tetragonal Hg2BeMgTe4 (space group I-42m) / EV93 (remark: doubtful) / mean high-frequency relative permittivity 8.991 / n∞ (orientational average) 2.998
CaFe2O4-type strontium scandate / r²SCAN / mean high-frequency relative permittivity 4.186 / n∞ (orientational average) 2.046
monoclinic C10H10Br4N2Pt (space group C2/m) / r2SCAN+D3(BJ) (remark: doubtful) / mean high-frequency relative permittivity 3.927 / n∞ (orientational average) 1.982
rhombohedral ZnK4Sb2 (space group R-3m), +1% biaxial strain in the (10-10) plane / GGA-PBEsol (remark: doubtful) / mean high-frequency relative permittivity 5.309 / n∞ (orientational average) 2.304
tetragonal CuAlS2 (copper aluminium disulphide) (space group P42/m) / GGA-PBEsol / mean high-frequency relative permittivity 4.846 / n∞ (orientational average) 2.201 / birefringence (ne − no) 0.127; vs experimental value: CuAlS2 (chalcopyrite, I-42d): refractive index = 2.4
tetragonal Tl2TeO2F4 (space group I4/m) / HLE16 / mean high-frequency relative permittivity 2.537 / n∞ (orientational average) 1.593
cubic OsLaNaH6 (space group F-43m) / HLE16 (remark: doubtful) / mean high-frequency relative permittivity 6.744 / n∞ (orientational average) 2.597
NaCu2PSe2S2 (space group Fmm2) / GGA-PBEsol / mean high-frequency relative permittivity 8.540 / n∞ (orientational average) 2.922